## Pr2O2Se (praseodymium oxyselenide) (Amm2)
DFT (PBE) results
conventional cell volume (10 atoms): 217.5 Å³